1. InAl$_5$As$_3$P$_3$ in P3m1, trigonal: HSE06 hybrid DFT electron band mass 0.32 m₀
2. CsUF6 in R-3: r2SCAN+U average Bader volume per Cs atom 35.5 Å3, average Bader volume per U atom 15.4 Å3, average Bader volume per F atom 17.2 Å3
3. GdAgO2 in R-3m: HSE06 hybrid DFT maximum phonon frequency at Γ (simulation cell) 598.1 cm^-1, maximum local spin moment 6.935 Bohr magnetons
4. CaCuSi$_4$O$_{10}$ in P4/ncc, tetragonal, at 300 K: r2SCAN meta-GGA median speed of heat-carrying phonons 2.4 km s⁻¹
5. hexagonal TaS$_2$(0001)/cubic CdSe(110): r2SCAN+rVV10 smallest cross-interface atomic separation 3.14 Å, interface dipole 0.255 eV
6. Ga$_2$PbBr$_6$ in R3, rhombohedral, -4.5% biaxial strain in the (0001) plane, other dimensions held: SevenNet-0+D3(BJ) (machine-learned potential) frequency of the lowest Γ-point optical mode (negative values denote imaginary frequencies) 23.48 cm^-1
7. CrHCl$_4$ in C2/c, monoclinic: r2SCAN+U+rVV10 calculated electronic band gap 2.87 eV
8. Pt$_5$AlSn in P4/mmm, tetragonal: optB88-vdW DOS within ~0.2 eV of E$_F$ 0.477 states/eV per atom
9. BaZrGe$_3$O$_9$ in P-6c2, hexagonal: r2SCAN+SOC spin-orbit-induced spin splitting in the valence band 6 meV, conduction-band spin splitting 0.00 meV
10. Ag$_8$ZnGa$_2$ in C2/m, monoclinic: r2SCAN meta-GGA ρλ along the worst axis 13.3 ×10⁻¹⁶ Ω m²
11. Sr$_3$CaB$_8$O$_{16}$ in P2, monoclinic: r2SCAN meta-GGA (remark: without LO-TO splitting) highest phonon wavenumber at q = 0 (without LO–TO splitting) 1598 cm^-1
12. La$_2$AlInO$_6$ in R-3, rhombohedral: DFT (PBEsol) atomic volume 12.3 Å³/atom
13. CaGe(BO$_3$)$_2$ in C2/c, monoclinic: r2SCAN shifted to the HSE06 gap refractive index n (λ → ∞) 1.72, ion-clamped dielectric constant 2.97, refractive index n (λ = 589 nm) 1.74, optical birefringence (λ → ∞) 0.081, birefringence Δn at 589 nm 0.084, V$_d$ 66
14. GaAs, B–C complex (B$_\text{Ga}$–C$_\text{As}$): HSE06 hybrid DFT pair binding energy (> 0 is attractive) for E$_F$ at the VBM -0.35 eV, pair binding energy (> 0 is attractive) for E$_F$ at midgap -0.35 eV, pair binding energy (> 0 is attractive) for E$_F$ at the CBM -0.35 eV, pair binding energy (> 0 is attractive) for neutral pair from neutral constituents -0.35 eV
15. Ce2Te4O11 in C2/c: r2SCAN+U 44 component of the elastic stiffness tensor in Voigt notation 35.1 GPa, 55 component of the elastic stiffness tensor in Voigt notation 38.4 GPa, 66 component of the elastic stiffness tensor in Voigt notation 39.6 GPa, 15 component of the elastic stiffness tensor in Voigt notation -16.5 GPa, 25 component of the elastic stiffness tensor in Voigt notation -11.1 GPa, 35 component of the elastic stiffness tensor in Voigt notation -18.6 GPa
16. Ca2Pt2Ge in Fdd2: r2SCAN meta-GGA V$_{zz}$ at the Ca nucleus 3.07 ×10²¹ V/m², asymmetry parameter of the electric field gradient at Ca 0.96, Ca quadrupolar coupling magnitude 3.03 MHz, highest Ca NQR frequency 0.584 MHz, V$_{zz}$ at the Ge nucleus -4.07 ×10²¹ V/m², asymmetry parameter of the electric field gradient at Ge 0.45
17. Ra$_2$SnO$_4$ in I4/mmm, tetragonal: r2SCAN shifted to the HSE06 gap direct absorption onset at α = 1 μm⁻¹ 4.23 eV, calculated blueshift of the absorption onset from the bandgap 0.42 eV, direct absorption onset at α = 10 μm⁻¹ 4.77 eV, 589 nm absorption coefficient due to k-conserving transitions 0.00 per μm, ideal solar cell efficiency η (thickness L = 0.5 μm, direct absorption) 0.0 %
18. CdHg$_2$Te$_3$ in Cmc2$_1$, orthorhombic: PET-MAD-S 1.6+D3(BJ) (machine-learned potential) formation energy from the elements -0.30 eV atom⁻¹
19. Ca$_2$CuNiN$_2$ in P4$_2$/mnm, tetragonal, u: 6.5, double counting: fixed, bands: pbesol, kelvin: 600: PBEsol+DMFT at 600 K with U = 6.5 eV and a fixed double counting, paramagnetic charge gap of the paramagnetic DMFT solution 0.0 eV, largest persistent on-site moment along one axis in the paramagnetic DMFT solution 0.65 Bohr magnetons, maximum instantaneous local moment along a single axis (DMFT) 1.09 Bohr magnetons
20. ScBiO$_4$ in Cmmm, orthorhombic: DSH calculated direct band gap 2.835 eV
21. SrNi$_4$O$_8$ in R-3m, rhombohedral: r2SCAN+U spin-spiral energy gain over the lowest collinear state 0.0 meV per magnetic atom, relative reduction in the energy cost of a spin twist due to competing magnetic couplings 0.00 %, canting angle from collinear alignment of the spin spiral's closest spins that rotate relative to each other 0.00 deg, twist rate of the spin spiral 0 ° per nm
22. K$_4$PdPu$_3$O$_{12}$ in Im-3m, cubic: r2SCAN+U onset of opposite-spin states below the top of the valence band 0.68 eV, width of the fully spin-polarized energy window above the CBM 0.56 eV
23. Ga$_7$P$_2$As$_3$Sb$_2$ in R3m, rhombohedral: PET-OMAD-S+D3(BJ) (machine-learned potential) c$_{44}$ 31.55 GPa, Poisson's ratio (Voigt–Reuss–Hill average) 0.277, empirical Vickers hardness estimate 5.349 GPa, longitudinal acoustic velocity (polycrystalline average) 4.652 km s⁻¹, transverse elastic wave velocity in the polycrystal 2.582 km s⁻¹, Debye temperature derived from elastic moduli 302.2 K
24. La$_3$YO$_6$ in R-3, rhombohedral, at 300 K: r2SCAN meta-GGA median MFP of heat-carrying phonons 93 nm, median speed of heat-carrying phonons 2.6 km s⁻¹, median heat-carrier lifetime 28 ps